According to DFT (r2SCAN), orthorhombic LaH2At [Pmmn] has a nearest neighbours (La–H) of 2.34 Å and a nearest neighbours (H–At) of 3.14 Å.
At the DFT (r2SCAN) level, orthorhombic Ca2NiRhSn2 [Pmc21] shows a field gradient Vzz (Ni) of -2.37 ×10²¹ V/m², a field gradient's asymmetry (Ni) of 0.81, a quadrupole coupling size (Ni) of 9.27 MHz, a highest NQR line (Ni) of 5.11 MHz, a field gradient Vzz (Rh) of 4.41 ×10²¹ V/m² and a field gradient's asymmetry (Rh) of 0.15.
At the DFT (r2SCAN) level, Ba3Cu2Au4 [C2/m] shows a unscreened plasma energy of free electrons of 3.94 eV, a least unscreened plasma energy over polarisations of 3.09 eV, a lowest plasmon of 7.30 eV, a plasmonic quality −ε1/ε2 at 633 nm of 0.22, a sunlight absorbed by an opaque piece of 50 % and a daylight through a 10 nm film of 41 %.
According to DFT (r2SCAN), orthorhombic Cr6B [Cmcm] has a volume of 11.9 Å³ per atom.
At the DFT-LDA level, trigonal ZrHfNbN3 [P3m1] shows a volume of 11.0 Å³ per atom.
At the DFT-LDA level, trigonal KAgMnCl6 [P312] shows a largest spin moment on one atom of 2.743 μB.
At the DFT (r2SCAN) level, orthorhombic Mn3Fe [Pmmm] shows a nearest neighbours (Mn–Fe) of 2.57 Å and a nearest neighbours (Mn–Mn) of 2.61 Å.
According to DFT (r2SCAN), Ca2YAu6 [C2/m] (remark: elastically unstable) has a density of 11.7 g/cm³.